DFT results

* NbCr2 on Si(001): r²SCAN with HSE06 band edges (remark: this method failed its lab check) electron injection barrier 0.52 eV, hole injection barrier 0.60 eV
* CuInTe2 (I-42d), copper on the indium site, in the growth that favours it most: r²SCAN+rVV10 with HSE06 band edges (remark: further charges may be stable) formation energy E_f of the defect with charge -2 for a Fermi level at the top of the valence band 1.29 eV